Within PBE+D3, silver(I) sulfide (P2₁/m, monoclinic) (remark: doubtful: it relaxed to a cell whose proportions differ from the given one's by over 8%) is found to have a unit cell volume of 113.8 Å³ and a number of formula units Z of 2.
Sr₂LuWO₆ (C2/m, monoclinic) was studied in r²SCAN+U, where its unit cell volume (Z = 2) equals 273.6 Å³ and its volume per atom equals 13.68 Å³.
Within r²SCAN, Zn2InO2(BO3) (Pbam) is found to have a unit cell volume (36 atoms) of 379.8 Å³.
SrVB₄ (P6/mmm, hexagonal) was studied in r²SCAN, where its unit cell volume equals 62.20 Å³ and its number of atoms in the cell equals 6.
Cu3O4 (P21/c) was studied in r²SCAN+rVV10, where its unit cell volume (14 atoms) equals 138.7 Å³ and its volume per atom equals 9.910 Å³.
Within SevenNet-l3i5 (machine-learned potential), Li8SnO6 (R-3) is found to have a unit cell volume (hexagonal axes, 45 atoms) of 410.0 Å³.
BaZrSe₂ (P6₃/mmc, hexagonal) was studied in PBEsol, where its unit cell volume (8 atoms) equals 201.1 Å³.
Y2Se2Te (P-3m1) was studied in HSE06, where its unit cell volume (Z = 1) equals 143.8 Å³.
Within PBEsol, iron palladium (P6̄m2, hexagonal) is found to have a unit cell volume of 26.42 Å³ and a number of atoms in the cell of 2.
Within r²SCAN+rVV10, Sm6MoO12 (R-3) is found to have a unit cell volume (hexagonal axes) of 820.8 Å³ and a number of formula units Z of 3.
Within PBE, AuWS₂ (P6₃/mmc, hexagonal) is found to have a unit cell volume (8 atoms) of 168.8 Å³.
Within rev-vdW-DF2, SrSiN₂ (P6̄m2, hexagonal) is found to have a unit cell volume of 84.10 Å³ and a number of formula units Z of 1.
CsZnAgS₂ (Cmme, orthorhombic) was studied in PBEsol, where its unit cell volume equals 509.9 Å³ and its number of atoms in the cell equals 20.
Within PBEsol, ZrTa₄C₅ (R3̄m, rhombohedral) is found to have a unit cell volume (hexagonal axes) of 337.3 Å³, a number of formula units Z of 3 and a volume per atom of 11.24 Å³.
Within r²SCAN+rVV10, BaOs₂O₈ (C2/m, monoclinic) is found to have a unit cell volume of 340.1 Å³ and a number of formula units Z of 2.
ZrTiMo2Si8 (Pm) was studied in PET-OMAD-S (machine-learned potential), where its unit cell volume (12 atoms) equals 172.6 Å³.